Task: estimate the PBEsol+DMFT result for Hf2Mn3Fe (space group R-3m, #166).
Answer: largest long-lived d-shell local moment in the paramagnetic state 0.791 μB and largest instantaneous d-electron local moment 2.166 μB

Q: What does DFT (r2SCAN) give for MnWCr4 (space group Pmma, #51)?
A: The density of states within about 0.4 eV of the Fermi energy is 0.775 states/eV per atom, the spin polarization ratio near the Fermi energy is -1.65 % and the max. atomic spin moment m_s is 3.337 μB.

Q: What does DFT (r2SCAN) give for LiAuS (space group Fddd, #70)?
A: The S NQCC (absolute value) is 15.0 MHz and the S NQR frequency ν_NQR (highest line) is 8.09 MHz.

Task: estimate the DFT (r2SCAN) result for Ba4AuO (space group P2_1/m, #11).
Answer: principal component of the electric field gradient at the oxygen site -0.24 ×10²¹ V/m², asymmetry parameter η of the O EFG tensor 0.69, O NQCC (absolute value) 0.147 MHz and O NQR frequency ν_NQR (highest line) 0.041 MHz

Q: What does DFT (r2SCAN) give for Ba7Cl2F12 (space group P-6, #174)?
A: The distance to the convex hull is 2 meV per atom, the cohesive energy (E_coh) is 5.33 eV/atom and the ρ is 5.12 g/cm^3.

Task: estimate the r2SCAN with HSE06 band edges result for V(N) in beta-NbON (remark: further charges may be stable).
Answer: ZPL position for hole capture by a center of charge +1 1.46 eV, Franck-Condon shift d_FC for capture of a hole by a center of charge +1 0.40 eV, average phonon energy for hole capture in charge state +1 58 meV, lower limit on the Huang–Rhys factor for hole capture by a center of charge +1 6.9, classical barrier height E_b for nonradiative h⁺ capture at q = +1 0.69 eV and vertical emission energy for radiative hole capture by the +1 state 1.06 eV

Task: estimate the DFT (r2SCAN) result for Cu2O(AsO4) (space group Pc, #7).
Answer: elastic stiffness constant C44 31.7 GPa, elastic stiffness constant C55 38.1 GPa, elastic stiffness constant C66 38.0 GPa, elastic stiffness constant C15 -1.3 GPa, elastic stiffness constant C25 1.8 GPa and elastic stiffness constant C35 2.2 GPa

Task: estimate the DFT (r2SCAN) result for V3B3C (space group Cmcm, #63).
Answer: free-carrier plasma energy without interband screening 3.63 eV, minimum unscreened plasma energy over polarizations 2.20 eV, Q_LSP (−ε′/ε″) at 633 nm 0.00, solar-weighted absorptance of an optically thick sample 41 %, T_vis of a 10 nm film 20 % and hyperbolic spectral bandwidth Δ(ħω) 0.00 eV